DFT results

We ran PBEsol on Cs₂Hg₂Br₂I₃Cl (space group Pm, #6) and found that its unit cell volume (10 atoms) is 432.5 Å³.

When Na2Pt3Ga5 (space group Ibam) is calculated with r²SCAN, the unit cell volume is 726.0 Å³ and the number of atoms in the cell is 40.

When the yttrium hafnium nitride Y₂HfN₃ (space group P-3m1, #164) is calculated with PET-OMAD-S (machine-learned potential), the unit cell volume is 78.74 Å³ and the number of formula units Z is 1.

When the iron germanide FeGe₂ (space group P4₂/mnm, #136) is calculated with PBEsol, the unit cell volume (6 atoms) is 97.20 Å³ and the volume per atom is 16.20 Å³.

We ran HSE06 on Ag4OSe (space group P4mm) and found that its unit cell volume is 141.2 Å³ and its number of atoms in the cell is 6.

When intermetallic Zr₂NiCo₃ (space group R-3m, #166) is calculated with PBE, the unit cell volume (hexagonal axes) is 247.9 Å³ and the number of formula units Z is 3.

We ran r2SCAN+rVV10 on Li7BiS2 (space group C2/m) and found that its unit cell volume (40 atoms) is 676.0 Å³.

When PtPdCu2 (space group Fm-3m) is calculated with r²SCAN, the unit cell volume (16 atoms) is 212.9 Å³.

We ran HSEsol on SrCaCdP2 (space group Cmc21) and found that its unit cell volume is 485.8 Å³ and its number of formula units Z is 4.

When L12 Fe₃Ni is calculated with EAM (force field), the unit cell volume is 42.22 Å³, the number of formula units Z is 1 and the volume per atom is 10.55 Å³.

When stannite-type Cu₂MnGeTe₄ is calculated with r2SCAN+rVV10, the unit cell volume is 438.7 Å³, the number of atoms in the cell is 16 and the volume per atom is 27.42 Å³.

We ran r²SCAN on Na₂Zn₂GeSn (space group P-6m2, #187) and found that its unit cell volume is 125.2 Å³ and its number of formula units Z is 1.